Simulation summary

crystal & symmetry & method & result \\
\hline
Ag$_2$AuAl & F$\bar{4}$3m, No. 216 & DFT (r2SCAN) & total spin moment 0.00 μB/formula unit \\
Mg$_{15}$RuSi$_{16}$O$_{48}$ & Cm, No. 8 & DFT (r2SCAN) & total magnetic moment 0.00 μB/formula unit \\